Calculated properties

Within r2SCAN, AgCu₂PtSc₄ (space group R3̄m, No. 166) is found to have a single-crystal elastic constant C11 of 165 GPa, a single-crystal elastic constant C12 of 80.5 GPa, a single-crystal elastic constant C13 of 73.3 GPa, a single-crystal elastic constant C33 of 170 GPa, a single-crystal elastic constant C44 of 35.8 GPa and a single-crystal elastic constant C14 of -7.0 GPa.
Within HSE06, RaGd2F8 (space group C2/m) is found to have a calculated smallest direct band-gap energy E_g,dir of 9.12 eV and a calculated SOC-corrected band gap of 8.78 eV.
Within r2SCAN, Ru₃Mn (space group P6₃/mmc, No. 194) is found to have an absolute value of the nuclear quadrupole coupling constant of ruthenium of 12.6 MHz and a highest NQR transition frequency for Ru of 3.45 MHz.
Within r2SCAN, lithium hexafluorostannate (space group P321, No. 150) is found to have a lattice constant a of 8.711 Å, a c of 4.635 Å, a density ρ of 4.032 g cm⁻³, an average nearest-neighbor distance of 1.961 Å, a shortest Sn–neighbor distance in the first coordination shell of 1.971 Å and a longest center-to-vertex distance in the Sn coordination polyhedron of 1.975 Å.
Within r2SCAN+rVV10, Rb3NiO2 (space group P42/mnm) is found to have a K_0 of 33 GPa.
Within r2SCAN+rVV10, MnSbSe4 (space group C2/m) is found to have a resistivity–mean free path product along the worst axis of 217 ×10⁻¹⁶ Ω m².
LiK₂AsBr₆ (space group R3̄, No. 148) was studied in r2SCAN+rVV10, where its V_zz(K) equals 0.91 ×10²¹ V/m², its electric field gradient asymmetry η at the potassium nucleus equals 0.00, its absolute value of the nuclear quadrupole coupling constant of potassium equals 1.33 MHz, its highest NQR transition frequency for K equals 0.664 MHz, its V_zz(Li) equals 0.009 ×10²¹ V/m² and its electric field gradient asymmetry η at the lithium nucleus equals 0.00.
Within r2SCAN, Ir₃NiMg₂Si₄ (space group P4̄m2, No. 115) is found to have a mean Bader charge on magnesium atoms of 1.65 e, a mean Bader charge on nickel atoms of -0.28 e, a mean Bader charge on iridium atoms of -2.58 e and a mean Bader charge on silicon atoms of 1.18 e.
IrRhFe₆ (space group P4/mmm, No. 123) was studied in r2SCAN, where its nearest-neighbour Fe–Fe distance equals 2.54 Å, its nearest-neighbour bond length d(Fe–Rh) equals 2.54 Å and its nearest-neighbour bond length d(Fe–Ir) equals 2.55 Å.
Within r2SCAN+rVV10, (C₃H₆O)(Br₂) (space group C2/c, No. 15) is found to have a V_zz(O) of -13.6 ×10²¹ V/m², an electric field gradient asymmetry η at the oxygen nucleus of 0.14, an absolute value of the nuclear quadrupole coupling constant of oxygen of 8.42 MHz, a highest NQR transition frequency for O of 2.52 MHz, a V_zz(Br) of 98.9 ×10²¹ V/m² and an electric field gradient asymmetry η at the bromine nucleus of 0.02.
Within r2SCAN, HfLa₃P₄ (space group Cmmm, No. 65) is found to have a free-carrier plasma energy without interband screening of 3.59 eV, a first (lowest) plasmon energy of 0.98 eV, a transparency window width above the plasmon energy of 0.16 eV, a total solar absorptance of an opaque surface of 63 %, a luminous transmittance of a 10 nm thick film of 41 % and a hyperbolic window width of 0.00 eV.
In₄Ir₅Fe (space group P4/mmm, No. 123) was studied in r2SCAN-L, where its net magnetization equals 0.4 μB per atom.
a (001)-oriented Zr₂InS₄ surface (space group P2/m, No. 10) was studied in r2SCAN, where its r2SCAN energy change on adsorption of NH₃ without dissociation equals -0.39 eV.
AlGa₂Ir₂NiZr₃ (space group Amm2, No. 38) was studied in r2SCAN, where its mean Bader charge on zirconium atoms equals 1.68 e, its mean Bader charge on nickel atoms equals -1.59 e, its mean Bader charge on iridium atoms equals -2.31 e, its mean Bader charge on gallium atoms equals -0.14 e and its mean Bader charge on aluminum atoms equals 1.45 e.
Within r2SCAN with HSE06 band edges, N_O in Sr₂PO₃N (space group Pnma, No. 62) (Wyckoff position 8d at (0.23, 0.53, 0.33)) is found to have a ZPL energy for electron capture by the 0 charge state of 3.75 eV, a lattice relaxation energy for electron capture by the 0 charge state of 1.29 eV, a ⟨ħω⟩ (e⁻ capture, initial q = 0) of 63 meV, a lower bound on the Huang–Rhys factor S for electron capture in charge state 0 of 20.7 and a PL band maximum ħω_max for radiative capture of a CBM electron in charge state 0 of 2.46 eV.
NiK₂P₂ (space group Cmcm, No. 63) (plane: (0 0 1), donors: 5, acceptors: 5, bias: 0.3, permittivity: 3.2) was studied in HSE06 with spin-orbit coupling, where its calculated E_g^dir − E_g equals 0.01 eV and its n-side electron DOS mass equals 4.46 m0.